Compound & Space group & Method & Result & experimental value \\
\hline
Pt$_{4}$RhTi & C2/m, monoclinic & r2SCAN & E_above_hull 44 meV/atom; E$_{coh}$ 6.07 eV atom⁻¹; electronic density of states at the Fermi level N(E$_{F}$) 0.78 per eV per atom; γ$_{bare}$ 11.10 mJ/(mol K²); crystallographic density D$_{x}$ 17.29 g/cm3; formation enthalpy with spin-orbit coupling -0.587 eV atom⁻¹ & - \\
Zn5In & C2/m & r2SCAN & E_above_hull 86 meV/atom; E$_{coh}$ 1.54 eV atom⁻¹; electronic density of states at the Fermi level N(E$_{F}$) 0.26 per eV per atom; γ$_{bare}$ 3.60 mJ/(mol K²); crystallographic density D$_{x}$ 7.13 g/cm3 & - \\
Ga$_{4}$Ir$_{5}$Ni & P4/mmm, tetragonal & r2SCAN & E_above_hull 30 meV/atom; E$_{coh}$ 5.50 eV atom⁻¹; electronic density of states at the Fermi level N(E$_{F}$) 0.33 per eV per atom; γ$_{bare}$ 7.7 mJ/(mol K²); crystallographic density D$_{x}$ 15.87 g/cm3; formation enthalpy with spin-orbit coupling -0.314 eV atom⁻¹ & - \\
Rh$_{2}$TiSc & P4/mmm, tetragonal & r2SCAN & E_above_hull 47 meV/atom; E$_{coh}$ 5.80 eV atom⁻¹; electronic density of states at the Fermi level N(E$_{F}$) 0.93 per eV per atom; γ$_{bare}$ 8.72 mJ/(mol K²); crystallographic density D$_{x}$ 7.94 g/cm3 & - \\
BiTiZr & Cmcm, orthorhombic & r2SCAN & E_above_hull 113 meV/atom; E$_{coh}$ 4.48 eV atom⁻¹; electronic density of states at the Fermi level N(E$_{F}$) 0.52 per eV per atom; γ$_{bare}$ 3.69 mJ/(mol K²); crystallographic density D$_{x}$ 8.95 g/cm3; formation enthalpy with spin-orbit coupling -0.223 eV atom⁻¹ & - \\
InAg$_{2}$Ba & P6$_{3}$/mmc, hexagonal & r2SCAN & E_above_hull 48 meV/atom; E$_{coh}$ 2.86 eV atom⁻¹; electronic density of states at the Fermi level N(E$_{F}$) 0.56 per eV per atom; γ$_{bare}$ 5.28 mJ/(mol K²); crystallographic density D$_{x}$ 6.72 g/cm3 & - \\
Na2CrNpSe4 & P2/m & r2SCAN & E_above_hull 71 meV/atom; E$_{coh}$ 3.89 eV atom⁻¹; electronic density of states at the Fermi level N(E$_{F}$) 0.23 per eV per atom; γ$_{bare}$ 4.32 mJ/(mol K²); crystallographic density D$_{x}$ 5.65 g/cm3; formation enthalpy with spin-orbit coupling -1.361 eV atom⁻¹ & - \\
Ag2Mn2AlS6 & C2/m & r2SCAN & E_above_hull 46 meV/atom; E$_{coh}$ 3.78 eV atom⁻¹; electronic density of states at the Fermi level N(E$_{F}$) 0.19 per eV per atom; γ$_{bare}$ 4.8 mJ/(mol K²); crystallographic density D$_{x}$ 4.45 g/cm3 & - \\
Cu3Se2Br & Cc & r2SCAN & E_above_hull 16 meV/atom; E$_{coh}$ 3.26 eV atom⁻¹; electronic density of states at the Fermi level N(E$_{F}$) 0.66 per eV per atom; γ$_{bare}$ 9.30 mJ/(mol K²); crystallographic density D$_{x}$ 5.61 g/cm3 & - \\
Mg4Co2In5 & P2/m & r2SCAN & E_above_hull 98 meV/atom; E$_{coh}$ 2.58 eV atom⁻¹; electronic density of states at the Fermi level N(E$_{F}$) 0.41 per eV per atom; γ$_{bare}$ 10.6 mJ/(mol K²); crystallographic density D$_{x}$ 5.88 g/cm3 & - \\
V6CN3 & R3 & r2SCAN & E_above_hull 46 meV/atom; E$_{coh}$ 6.02 eV atom⁻¹; electronic density of states at the Fermi level N(E$_{F}$) 0.43 per eV per atom; γ$_{bare}$ 10.0 mJ/(mol K²); crystallographic density D$_{x}$ 6.08 g/cm3 & - \\
GaAg$_{2}$Pd$_{3}$ & Cmmm, orthorhombic & r2SCAN & E_above_hull 25 meV/atom; E$_{coh}$ 3.82 eV atom⁻¹; electronic density of states at the Fermi level N(E$_{F}$) 0.26 per eV per atom; γ$_{bare}$ 3.60 mJ/(mol K²); crystallographic density D$_{x}$ 10.8 g/cm3 & - \\
alpha-Ta5Si3 & I4/mcm & r2SCAN & E_above_hull 53 meV/atom; E$_{coh}$ 7.34 eV atom⁻¹; electronic density of states at the Fermi level N(E$_{F}$) 0.42 per eV per atom; γ$_{bare}$ 7.84 mJ/(mol K²); crystallographic density D$_{x}$ 13.01 g/cm3; formation enthalpy with spin-orbit coupling -0.632 eV atom⁻¹ & density 13.06 g/cm³ (X-ray), formation enthalpy -335 kJ/mol (298 K) \\
Zn$_{4}$Au$_{4}$La$_{3}$ & Immm, orthorhombic & r2SCAN & E_above_hull 5 meV/atom; E$_{coh}$ 3.53 eV atom⁻¹; electronic density of states at the Fermi level N(E$_{F}$) 0.55 per eV per atom; γ$_{bare}$ 14.3 mJ/(mol K²); crystallographic density D$_{x}$ 9.90 g/cm3; formation enthalpy with spin-orbit coupling -0.705 eV atom⁻¹ & - \\
Zn$_{2}$NbZr$_{3}$ & Cmmm, orthorhombic & r2SCAN & E_above_hull 58 meV/atom; E$_{coh}$ 4.56 eV atom⁻¹; electronic density of states at the Fermi level N(E$_{F}$) 0.99 per eV per atom; γ$_{bare}$ 13.98 mJ/(mol K²); crystallographic density D$_{x}$ 7.20 g/cm3 & - \\
ZrSe & P6$_{3}$/mmc, hexagonal & r2SCAN & E_above_hull 104 meV/atom; E$_{coh}$ 5.56 eV atom⁻¹; electronic density of states at the Fermi level N(E$_{F}$) 0.36 per eV per atom; γ$_{bare}$ 1.70 mJ/(mol K²); crystallographic density D$_{x}$ 7.07 g/cm3 & - \\
CuNiP & F-43m, cubic & r2SCAN & E_above_hull 52 meV/atom; E$_{coh}$ 4.25 eV atom⁻¹; electronic density of states at the Fermi level N(E$_{F}$) 0.55 per eV per atom; γ$_{bare}$ 3.87 mJ/(mol K²); crystallographic density D$_{x}$ 6.77 g/cm3 & - \\
Sc6CO2N2 & C2/m & r2SCAN & E_above_hull 13 meV/atom; E$_{coh}$ 6.47 eV atom⁻¹; electronic density of states at the Fermi level N(E$_{F}$) 0.28 per eV per atom; γ$_{bare}$ 7.2 mJ/(mol K²); crystallographic density D$_{x}$ 4.08 g/cm3 & - \\
Ba$_{6}$AsTe$_{2}$Br$_{3}$ & C2/m, monoclinic & r²SCAN+rVV10 & E_above_hull 7 meV/atom; E$_{coh}$ 4.13 eV atom⁻¹; electronic density of states at the Fermi level N(E$_{F}$) 0.36 per eV per atom; γ$_{bare}$ 10.2 mJ/(mol K²); crystallographic density D$_{x}$ 5.01 g/cm3; formation enthalpy with spin-orbit coupling -1.975 eV atom⁻¹ & - \\
Zn$_{6}$Ir$_{11}$B$_{5}$ & Pmm2, orthorhombic & r2SCAN & E_above_hull 0.0 meV/atom; E$_{coh}$ 5.68 eV atom⁻¹; electronic density of states at the Fermi level N(E$_{F}$) 0.25 per eV per atom; γ$_{bare}$ 13.2 mJ/(mol K²); crystallographic density D$_{x}$ 15.57 g/cm3; formation enthalpy with spin-orbit coupling -0.293 eV atom⁻¹ & - \\
Cu$_{5}$Ta & P4/mmm, tetragonal & r2SCAN & E_above_hull 69 meV/atom; E$_{coh}$ 4.50 eV atom⁻¹; electronic density of states at the Fermi level N(E$_{F}$) 0.50 per eV per atom; γ$_{bare}$ 7.08 mJ/(mol K²); crystallographic density D$_{x}$ 10.95 g/cm3; formation enthalpy with spin-orbit coupling 0.069 eV atom⁻¹ & - \\
AgSe5 & Cc & r²SCAN+rVV10 & E_above_hull 138 meV/atom; E$_{coh}$ 2.69 eV atom⁻¹; electronic density of states at the Fermi level N(E$_{F}$) 0.37 per eV per atom; γ$_{bare}$ 5.28 mJ/(mol K²); crystallographic density D$_{x}$ 5.01 g/cm3 & - \\
Nb6NiPd & I4/mmm & r2SCAN & E_above_hull 109 meV/atom; E$_{coh}$ 5.97 eV atom⁻¹; electronic density of states at the Fermi level N(E$_{F}$) 1.02 per eV per atom; γ$_{bare}$ 19.28 mJ/(mol K²); crystallographic density D$_{x}$ 8.95 g/cm3 & - \\
GaMnFe$_{2}$ & F-43m, cubic & r2SCAN & E_above_hull 31 meV/atom; E$_{coh}$ 3.96 eV atom⁻¹; electronic density of states at the Fermi level N(E$_{F}$) 0.37 per eV per atom; γ$_{bare}$ 3.48 mJ/(mol K²); crystallographic density D$_{x}$ 7.82 g/cm3 & - \\